* YTiAs (I4/mmm): r²SCAN As-site V_zz 2.43 ×10²¹ V/m², asymmetry parameter of the electric field gradient at As 0.34, modulus of the arsenic nuclear quadrupole coupling e²Qq/h 18.3 MHz, highest nuclear quadrupole resonance frequency of arsenic 9.33 MHz
* Ca2Ge3O8 (R-3m): r²SCAN net magnetization 0.0 μB/atom
* monoclinic praseodymium scandium borate, for T = 600 K: r²SCAN frequency at which the normalised accumulated lattice thermal conductivity for 100 nm crystallites reaches 50% 107 cm-1, frequency at which the normalised accumulated lattice thermal conductivity for 100 nm crystallites reaches 90% 397 cm-1
* Ag2HgSnSeS3 (Cm): r2SCAN+rVV10 shortest Sn–S bond length 2.41 Å, shortest Ag–S bond length 2.50 Å, shortest Sn–Se bond length 2.55 Å, shortest Hg–S bond length 2.58 Å
* (11-20)-oriented Zn2GaO2N surface (R3m): r²SCAN surface ionization potential (IP) 5.8 eV
* Rb2GdYS4 (P-3m1): r2SCAN+rVV10 shortest Y–S bond length 2.77 Å, shortest Gd–S bond length 2.78 Å, shortest Rb–S bond length 3.30 Å
* Y7InS5 (Cmcm): r²SCAN average Bader charge of Y 1.58 e, average Bader charge of In -2.21 e, average Bader charge of S -1.73 e
* C18H10N4O4Zn (P-1): r2SCAN+rVV10 in-plane conduction-band effective mass 3.5 m0, electron density-of-states effective mass 6.1 m0, CB effective density of states at room temperature 3.8e+20 cm^-3, CB1–CB2 separation 0.05 eV, hole density-of-states effective mass 12 m0, effective density of states in the valence band at room temperature 1.1e+21 cm^-3
* Na3DyCl6 (P21/c): r2SCAN+rVV10 root-mean-square displacement of Na along one axis at 298 K 0.190 Å, root-mean-square displacement of Dy along one axis at 298 K 0.125 Å, root-mean-square displacement of Cl along one axis at 298 K 0.169 Å
* Mg4NF5 (C2/m), for T = 300 K: r²SCAN frequency at which the normalised accumulated lattice thermal conductivity for 100 nm crystallites reaches 50% 131 cm-1, frequency at which the normalised accumulated lattice thermal conductivity for 100 nm crystallites reaches 90% 447 cm-1
* Pmc21 AlGaN2(010) [wurtzite (10-10)]/Fm-3m LiCl(100) heterojunction: r2SCAN+rVV10 with HSE06 band edges band offset VBM(AlGaN2) − VBM(LiCl) 1.55 eV, band offset CBM(AlGaN2) − CBM(LiCl) -1.96 eV
* LaPt5 on GaAs(001): r²SCAN specific interface energy γ_i 0.42 J m-2
* Rb4LaU3Te8 (R-3m): r2SCAN+rVV10 ΔE_hull 0.0 meV per atom, cohesive energy (E_coh) 4.22 eV/atom, theoretical density 5.84 g/cm^3, formation energy per atom including spin-orbit coupling -1.342 eV/atom
* open-framework Si (Si24) (Cmcm), at 300 K: r²SCAN median speed of heat-carrying phonons along the lowest-κ direction 3.3 km s⁻¹, median relaxation time of heat-carrying phonons along the lowest-κ direction 100 ps
* CaLa2PdPt2Sn3 (Amm2): r²SCAN Ca-site V_zz 0.76 ×10²¹ V/m², asymmetry parameter of the electric field gradient at Ca 0.35, modulus of the calcium nuclear quadrupole coupling e²Qq/h 0.753 MHz, highest nuclear quadrupole resonance frequency of calcium 0.159 MHz, La-site V_zz -7.79 ×10²¹ V/m², asymmetry parameter of the electric field gradient at La 0.36
* Ba2Zn3In4Sn (P-4m2): r²SCAN R(450 nm) 61 %, R(550 nm) 58 %, R(633 nm) 58 %, R(650 nm) 57 %